First-principles data

Compound, Symmetry, Case, Functional, Remark, Result
Nb2AlSb3, P-4m2, -, r2SCAN, -, "density of states within about 0.2 eV of the Fermi level 0.212 states/eV per atom; Drude plasma energy (mean over directions) 1.806 eV; Drude plasma energy (in the basal plane) 1.895 eV; Drude plasma energy (along c) 1.613 eV; resistivity times mean free path, ρλ (mean over directions) 59.97 10⁻¹⁶ Ω m²; resistivity times mean free path, ρλ (in the basal plane) 53.14 10⁻¹⁶ Ω m²"
Hf4TiAl3, Fmmm, -, optB88-vdW, -, density of states within about 0.2 eV of the Fermi level 1.011 states/eV per atom
Pd5CuIn4(1 1 0) slab, P4/mmm, 6.8 Å slab, SOGGA, doubtful, density of states within about 0.2 eV of the Fermi level 0.446 states/eV per atom
Ti3Co5Al2, P4/mmm, +1.2% biaxial strain in the (001) plane, rMS-RPBEl, -, density of states within about 0.2 eV of the Fermi level 0.372 states/eV per atom; spin polarisation near the Fermi level 81.73 %; largest spin moment on one atom 1.230 μB
NiAs-type PtSn, -, (0001) in-plane biaxial strain of +1.5%, HISS, -, "density of states within about 0.2 eV of the Fermi level 0.291 states/eV per atom; mean Fermi velocity 13.17 10⁵ m/s; energy relative to the unstrained cell 8.352 meV/atom; mean in-plane stress, positive in tension 4.463 GPa"
MgLaScCd, F-43m, uniaxially strained by +2% along [100], HSE06, -, "density of states within about 0.2 eV of the Fermi level 0.849 states/eV per atom; mean Fermi velocity 3.043 10⁵ m/s; energy relative to the unstrained cell 2.386 meV/atom; uniaxial stress, positive in tension 1.434 GPa"
Ca2TiRh3, R-3m, -, r2SCAN, -, density of states within about 0.2 eV of the Fermi level 0.732 states/eV per atom
Sc4IrAg3, P4/mmm, -, r2SCAN+SOC, -, density of states within about 0.2 eV of the Fermi level 0.735 states/eV per atom